compound, symmetry, case, theory, remark, result
YFeGa, P4/nmm, -2% biaxial strain in the (110) plane, r2SCAN meta-GGA, -, reflectance at 589 nm 50.44 %; index of refraction at 589 nm 2.724; imaginary part of the refractive index at 589 nm 2.849; index of refraction at 193 nm 1.613; imaginary part of the refractive index at 193 nm 1.964
YAlWO6, P-31c, holes, HSE06 + SOC, -, maximum S²σ/τ at room temperature 22 ×10¹⁰ W/(m K² s); maximum S²σ/τ at 600 K 29 ×10¹⁰ W/(m K² s); maximum S²σ/τ at 900 K 31 ×10¹⁰ W/(m K² s)
CaZn2N2, P-3m1, at 600 K, r2SCAN meta-GGA, -, κ_ph 4.6 W/(m K); isotopically pure lattice thermal conductivity 4.6 W/(m K); lattice thermal conductivity at a crystallite size of 100 nm 3.4 W/(m K); lattice contribution to the thermal diffusivity 1.4 mm²/s; constant-volume heat capacity 3.22 MJ/(m³ K); heat-capacity-weighted anharmonic linewidth (% of frequency) 6.4
D022 niobium trialuminide, "I4/mmm, tetragonal", -, r²SCAN + SOC, "The undoped crystal's own electrons and holes change the coefficient by 10 μV/K or more up to 10²¹ per cm³ at 300 K, up to 10²¹ at 600 K and up to 10²¹ at 900 K, and the second set's often at heavier doping and lower temperature too. Those values hang on the overlap, and on giving electrons and holes the same relaxation time. HSE06 gives these bands no gap", intrinsic Seebeck coefficient along the a axis at room temperature 11 μV/K; intrinsic Seebeck coefficient along the a axis at 600 K 29 μV/K; intrinsic Seebeck coefficient along the a axis at 900 K 36 μV/K; undoped c-axis Seebeck coefficient at room temperature -15 μV/K; undoped c-axis Seebeck coefficient at 600 K -8 μV/K; undoped c-axis Seebeck coefficient at 900 K -5 μV/K
triclinic calcium disulfate, "P-1, triclinic", hole carriers, HSE06 + SOC, "The holes are so heavy that they may hop rather than move in bands, which the calculation assumes", absolute Seebeck coefficient S(T = 300 K) at doping level N = 1e+18 cm⁻³ 747 μV/K; absolute Seebeck coefficient S(T = 300 K) at doping level N = 1e+19 cm⁻³ 548 μV/K; absolute Seebeck coefficient S(T = 300 K) at doping level N = 1e+20 cm⁻³ 350 μV/K; absolute Seebeck coefficient S(T = 300 K) at doping level N = 1e+21 cm⁻³ 148 μV/K
stannite Cu2CdSiTe4, "I-42m, tetragonal", "arsenic replacing cadmium (As_{Cd}), 1 of 4 replaced", DFT (PBEsol), doubtful, net μ_spin per cell 0.087 Bohr magnetons; largest local magnetic moment (spin contribution) 0.025 Bohr magnetons
MoSi2-type Au2Al, -, -, PET-MAD-S 1.6 (machine-learned potential), -, cell volume per atom 16.4 A^3/atom
monoclinic RbAgO2, "C2/c, monoclinic", "(100) surface, slab thickness = 6.5 Å", r²SCAN+D3(BJ), -, VBM depth below vacuum 3.17 eV